{"formula": "TiMgK2Si2", "sg": "P-4m2", "case": "(001) surface", "xc": "r2SCAN", "surface ionization potential (IP) [eV]": 1.57}
{"formula": "Al2Ba3P4", "sg": "Pnma", "case": "(011) surface, top layer Ba, then AlP, from the bulk band edges", "xc": "r2SCAN+rVV10", "surface ionization potential (IP) [eV]": 3.76}
{"formula": "MgZn3Se4", "sg": "P-43m", "case": "(110) surface, ending in MgZnSe2 over Zn2Se2, from the bulk band edges", "xc": "r2SCAN", "surface ionization potential (IP) [eV]": 5.99}
{"formula": "GeV4S8", "sg": "F-43m", "case": "(110) surface, top layer S, then a half layer of S and V, from the bulk band edges", "xc": "r2SCAN", "surface ionization potential (IP) [eV]": 5.37}